DFT results

Crystal  Space group  Theory  Result
Mn₄CrS₅  C222₁  r2SCAN+rVV10  magnetic moment 0.00 μB per formula unit
TiWO2(PO4)2  P4/n  r2SCAN+rVV10  net magnetic moment 0.00 μB per formula unit
CsNiO₂  Cmce  r2SCAN  net moment 0.00 μB/formula unit
silver orthovanadate (Ag₃VO₄)  R3̄  r2SCAN  total magnetic moment 0.00 μB per formula unit